First-principles data

Calculations on La₂Ir₄AuGe₃ (space group No. 115) with DFT-r2SCAN yield an interband part of Im ε(ω) at a photon energy of 0.5 eV of 56, an interband part of Im ε(ω) at a photon energy of 0.75 eV of 32, an interband part of Im ε(ω) at a photon energy of 1 eV of 26, an interband part of Im ε(ω) at a photon energy of 1.25 eV of 34, an interband part of Im ε(ω) at a photon energy of 1.5 eV of 27 and an interband part of Im ε(ω) at a photon energy of 2 eV of 18.
With DFT-HSE06, we obtain for D022 NbAl₃ (space group No. 139) (-1.5% uniaxial strain along [100], other dimensions held) a lowest zone-centre optic mode frequency (negative when imaginary) of 180.7 cm-1.
With DFT-r2SCAN, we obtain for MgNi₅B₂ (space group No. 71) an unscreened Drude plasma energy of 4.39 eV, a minimum unscreened plasma energy over polarizations of 3.53 eV, a lowest plasmon excitation energy of 16.88 eV, a quasi-static Q_LSPR (−ε1/ε2) at 633 nm of 0.52, a solar-weighted absorptance of an optically thick sample of 37 % and a light transmittance τv of a 10 nm layer of 27 %.
Calculations on ReGaSi (space group No. 129) with r2SCAN shifted to the HSE06 gap + spin-orbit coupling yield a n(0) of 4.30, an optical permittivity ε_opt of 18.5, a n(589 nm) of 4.91, a long-wavelength Δn of 0.288, a Δn at 589 nm of 1.091 and a threshold energy for direct absorption of 1 per micrometer of 1.09 eV.
With r2SCAN+rVV10, we obtain for C₁₇H₁₃CuN₃O₆ (space group No. 5) an elastic constant C44 of 7.5 GPa, an elastic constant C55 of 7.8 GPa, an elastic constant C66 of 8.6 GPa, an elastic constant C15 of 6.0 GPa, an elastic constant C25 of 2.2 GPa and an elastic constant C35 of 2.1 GPa.
With DFT-r2SCAN, we obtain for RuBe2 (space group P63/mmc) a volume dependence of the magnetic moment, ∂ln m/∂ln V of 18.1 and a bulk modulus of 208 GPa.
Calculations on Ge3SiO8 (space group P3221) with DFT-r2SCAN yield a mh (∥ ab) of 29 m₀ and a mh* (∥ c) of 6.8 m₀.
Calculations on HNiS₂ (space group No. 31) with DFT (LDA) (remark: doubtful: it includes the strain energy of another functional's geometry) yield an E_form of -0.40 eV/atom.